Calculated properties

[r2SCAN meta-GGA] LuS2 (P-1): formation energy = -1.90 eV/atom
[r2SCAN meta-GGA] rhombohedral Cl18Nb6SrTl2 (R-3): formation energy = -1.67 eV/atom
[r2SCAN meta-GGA] monoclinic In8La3Pt3 (C2/m): formation energy = -0.76 eV/atom
[r²SCAN+U] Co3Mn3Ti2O16 (Cm): formation energy = -1.78 eV/atom
[r2SCAN meta-GGA] tetragonal CoPt2 (I4/mmm): formation energy = -0.15 eV/atom
[r²SCAN+rVV10] trigonal AgMo2O8Sc (P-3m1): formation energy = -2.26 eV/atom
[r2SCAN meta-GGA] monoclinic Ba2F10Mg3 (C2/m): formation energy = -3.99 eV/atom
[vdW-DF-cx] trigonal Po2Sc (P-3m1): formation energy = -0.72 eV/atom
[r2SCAN meta-GGA] tetragonal Ga3MgY (I-4m2): formation energy = -0.47 eV/atom
[r²SCAN+SOC] monoclinic C4TaTi2V3 (C2): formation energy = -0.76 eV/atom
[r2SCAN meta-GGA] orthorhombic Ag5MgSr12 (Immm): formation energy = -0.15 eV/atom
[DFT-LDA] chalcopyrite copper indium ditelluride: formation energy = -0.14 eV/atom; vs lab value: formation enthalpy = -107.1 kJ/mol